Simulation summary

Task: estimate the TM result for Zr$_3$PtNi$_2$Zn$_3$ (P$\bar{6}$2m, hexagonal).
Answer: V/N 16 Å³ per atom